Computed values

Formula  Space group  Theory  Cell volume [Å³]  Number of formula units Z
monoclinic Ba2Mg4Bi3As  Cm, no. 8  PET-OMAD-S (machine-learned potential)  632.4  2